First-principles data

PBEsol, harmonic gives cadmium diarsenide (CdAs$_{2}$) (Pna2$_{1}$) a ratio of the lowest phonon gap's upper edge to its lower (1 if there is no gap) by PBEsol of 1.07, a zero-point energy by PBEsol of 27.2 meV per atom and a vibrational entropy at 298 K by PBEsol of 116.7 J/(mol K). PET-OMAD-S (machine-learned potential) predicts that BaMg2Bi2 (P-3m1) has a lowest optical phonon at the zone centre (negative if imaginary) of 50.76 cm⁻¹, a mean linear thermal expansion coefficient at 300 K of 17.08 10⁻⁶/K, a thermal expansion coefficient across the c axis at 300 K of 11.13 10⁻⁶/K, a thermal expansion coefficient along the c axis at 300 K of 28.97 10⁻⁶/K, a mean Grüneisen parameter at 300 K of 1.372 and a heat capacity at constant pressure at 300 K of 123.10 J/(mol K). DFT (PBEsol) predicts that zinc-blende ZnSe (F-43m) has a mean linear thermal expansion coefficient at 300 K of 7.204 10⁻⁶/K, a mean Grüneisen parameter at 300 K of 0.803, a heat capacity at constant pressure at 300 K of 47.54 J/(mol K) and an entropy at 298.15 K of 72.54 J/(mol K). When ZnSe (F-43m) is measured, the linear thermal expansion coefficient is 7 10⁻⁶/K (298 K, approximate value), the Grüneisen parameter is 0 (zincblende, low-temperature limit, from thermal expansion), the heat capacity is 49 J/(mol K) (300 K) and the standard entropy is 71.94 J/(mol K) (α, 298.15 K). PET-OMAD-S (machine-learned potential) gives In$_{2}$PAs (P$\bar{4}$m2) a lowest optical phonon at the zone centre (negative if imaginary) of 58.00 cm⁻¹, a mean linear thermal expansion coefficient at 300 K of 4.632 10⁻⁶/K, a mean Grüneisen parameter at 300 K of 0.570, a heat capacity at constant pressure at 300 K of 93.16 J/(mol K) and an entropy at 298.15 K of 143.08 J/(mol K). PBEsol, harmonic predicts that CsKNaSb (F$\bar{4}$3m) (element: Na) has a ratio of the lowest phonon gap's upper edge to its lower (1 if there is no gap) by PBEsol of 1.18, a zero-point energy by PBEsol of 15.4 meV per atom, a vibrational entropy at 298 K by PBEsol of 204.8 J/(mol K), a mean frequency of Na's vibrations by PBEsol of 108 cm⁻¹, a mean force constant of Na by PBEsol of 17 N/m and a root-mean-square displacement of Na along one axis at 0 K by PBEsol of 0.0888 Å. r²SCAN, quasi-harmonic to first order, at constant pressure gives MoAsP (Cmc21) a heat capacity at constant pressure at 300 K by r2SCAN of 66.6 J/(mol K). r²SCAN, quasi-harmonic to first order, at constant pressure gives AlRuReO6 (P42nm) a heat capacity at constant pressure at 300 K by r2SCAN of 155.7 J/(mol K). r²SCAN, harmonic predicts that TlSb(BO$_{3}$)$_{2}$ (R$\bar{3}$) has a ratio of the lowest phonon gap's upper edge to its lower (1 if there is no gap) by r2SCAN of 1.17, a zero-point energy by r2SCAN of 95.8 meV per atom and a vibrational entropy at 298 K by r2SCAN of 187 J/(mol K).